First-principles data

r2SCAN meta-GGA gives Li2BaIn2Sn2 (space group R-3m) a field gradient's asymmetry (In) of 0.00, a quadrupole coupling size (In) of 10.3 MHz, a highest NQR line (In) of 1.72 MHz, a field gradient Vzz (Sn) of -11.2 ×10²¹ V/m² and a field gradient's asymmetry (Sn) of 0.00. r2SCAN meta-GGA predicts that Hf2Pt3Au3 (space group R32) has a field gradient's asymmetry (Hf) of 0.00. r2SCAN meta-GGA predicts that NiGaAl4 (space group I4_1/amd) has a field gradient's asymmetry (Al) of 0.82, a quadrupole coupling size (Al) of 7.26 MHz and a highest NQR line (Al) of 1.98 MHz.